Computed values

[r²SCAN] orthorhombic Mo₃WTa₄ (No. 47): Ta 5d projected DOS at the Fermi level (states/eV per Ta atom) = 0.43, W 5d projected DOS at the Fermi level (states/eV per W atom) = 0.71, Mo 4d projected DOS at the Fermi level (states/eV per Mo atom) = 0.68
[r²SCAN+SOC] monoclinic PdGeO₄ (No. 12): intrinsic σ/τ along the most conductive axis at 900 K = 0.00040 ×10¹⁸ per Ω m s, undoped σ/τ along the second-best conducting axis at 900 K = 0.00015 ×10¹⁸ per Ω m s, undoped electrical conductivity normalised by relaxation time τ (third principal axis, 900 K) = 4.1e-05 ×10¹⁸ per Ω m s
[r²SCAN] orthorhombic BiSn₂Pt₃Zr₂Lu(101) (No. 44) (remark: may be polar): surface energy σ = 1.56 J/m2
[HSE06] rhombohedral Ge₃Sn₃C₂ (No. 160): average DOS within approximately ±0.2 eV of the Fermi level = 0.152 states/eV per atom
[r²SCAN] hexagonal FeGe (P6/mmm), -3.6% uniaxial strain along [1-100]: frequency of the lowest Γ-point optical mode (negative values denote imaginary frequencies) = 112.6 cm-1
[RPBE] orthorhombic PdTe₄(010) (No. 53): E_ad of H using RPBE = 0.50 eV, E_ads(H) − E_ads(OOH) (RPBE) = -3.86 eV
[r²SCAN] TmWO4Cl (P-1): mean on-site interatomic force constant (IFC) for Tm = 203 N/m, mean on-site interatomic force constant (IFC) for W = 1055 N/m, mean on-site interatomic force constant (IFC) for O = 286 N/m, mean on-site interatomic force constant (IFC) for Cl = 71 N/m
[r²SCAN] tetragonal SnGa₃Co₄ (No. 123), +1.5% uniaxial strain along [100], other dimensions held: theoretical band gap E_g = 0.00 eV
[r²SCAN] monoclinic Cu₃(PO₄)₂·H₂O (No. 15): linear pressure coefficient of E_g = 3.9 meV/GPa, theoretical slope of E_g versus the natural logarithm of volume = -0.37 eV, theoretical slope of the minimum direct gap vs. ln(V/V_0) = -0.12 eV, logarithmic volume derivative of the magnetic moment = -0.13, bulk modulus B = 95.2 GPa
[HSE06] orthorhombic Co₃Mo (No. 59): average DOS within approximately ±0.2 eV of the Fermi level = 0.502 states/eV per atom, electron spin polarization in an energy window around E_F = -30.73 %, largest single-site spin moment (m_max) = 1.844 μB
[r²SCAN+rVV10] rhombohedral Pt₂CsSe₃ (No. 166), at 300 K: κ_ph = 2.5 W/m-K, k_L (no isotope scattering) = 2.6 W/m-K, lattice thermal conductivity κ_L for 100 nm grains = 1.8 W/m-K, lattice thermal diffusivity = 1.8 mm²/s, volumetric heat capacity at constant volume = 1.42 MJ/(m³ K), specific-heat-weighted anharmonic phonon linewidth in percent of frequency = 0.83
[r²SCAN] tetragonal Pd₂Mg₄Sr (No. 136): cell volume per atom = 21.9 Å³/atom
[HSE06] tetragonal Al₄Li₃Sr₂Si (No. 115), on the lattice of Sr2Zn3Al4Si: theoretical band gap E_g = 0.00 eV
[r²SCAN] monoclinic ZrSc₃MgN₅ (No. 8): net spin moment = 0.00 μ_B/atom
[r²SCAN+rVV10] triclinic C₁₂H₂₄N₂O₆S₂V (No. 1): closest H–O contact distance = 0.99 angstrom, closest N–H contact distance = 1.02 angstrom, closest H–C contact distance = 1.09 angstrom, closest C–O contact distance = 1.24 angstrom, closest V–O contact distance = 1.60 angstrom, closest C–S contact distance = 1.80 angstrom
[r²SCAN+rVV10] tetragonal PdCs₂I₂Br₄ (No. 139): linear pressure coefficient of E_g = -175 meV/GPa, theoretical slope of E_g versus the natural logarithm of volume = 3.22 eV, theoretical slope of the minimum direct gap vs. ln(V/V_0) = 2.24 eV, bulk modulus B = 18.4 GPa